## ML PdSe2 on an IrO2(110) electrode
r2SCAN+rVV10 results
unrelaxed interfacial cleavage energy: 0.957 J/m2
interfacial spacing: 1.742 Å
work function Φ of the contact: 6.044 eV
vacuum level (VL) shift due to the added sheet: -0.959 eV

## ML SnO on a W(100) electrode
r2SCAN+rVV10 results
remark: the sheet didn't stay whole
unrelaxed interfacial cleavage energy: 2.52 J/m2
interfacial spacing: 2.52 Å
work function Φ of the contact: 4.22 eV
vacuum level (VL) shift due to the added sheet: -0.0962 eV

## monolayer InSe on Mg(10-10)
r2SCAN+rVV10 results
unrelaxed interfacial cleavage energy: 0.416 J/m2
interfacial spacing: 2.608 Å
work function Φ of the contact: 3.785 eV

## monolayer ZrNCl on Ir(111)
r2SCAN+rVV10 results
unrelaxed interfacial cleavage energy: 0.379 J/m2
interfacial spacing: 3.35 Å
work function Φ of the contact: 5.63 eV
vacuum level (VL) shift due to the added sheet: -0.582 eV

## ML MoSe2 on an AuAl2(111) electrode
r2SCAN+rVV10 results
unrelaxed interfacial cleavage energy: 0.601 J/m2
interfacial spacing: 2.62 Å
work function Φ of the contact: 4.43 eV

## ML HfS2 on an Ag(111) electrode
r2SCAN+rVV10 results
unrelaxed interfacial cleavage energy: 0.740 J/m2
interfacial spacing: 2.56 Å
work function Φ of the contact: 4.47 eV
vacuum level (VL) shift due to the added sheet: 0.554 eV

## monolayer h-BN on Sn(100)
r2SCAN+rVV10 results
unrelaxed interfacial cleavage energy: 0.291 J/m2
interfacial spacing: 3.677 Å
work function Φ of the contact: 4.182 eV
vacuum level (VL) shift due to the added sheet: -0.385 eV

## monolayer InSe on Nb(100)
r2SCAN+rVV10 results
remark: the sheet didn't stay whole
unrelaxed interfacial cleavage energy: 4.712 J/m2
interfacial spacing: 1.643 Å
work function Φ of the contact: 3.620 eV
vacuum level (VL) shift due to the added sheet: 1.492 eV